Computed values

TiCr3Al2C2 [P3m1]
functional: r2SCAN
theoretical band gap: 0.0 eV

BaSrMgSi2O7 [P2_1], self-trapped hole polaron
functional: r2SCAN
trapping energy: 0.84 eV
level above valence band: 2.20 eV
distortion energy: 1.36 eV